TiS (P63/mmc), compare: structure / LDA against the same structure / E − E_ref (LDA, ref: lower-energy structure in the trial report): 45 meV per atom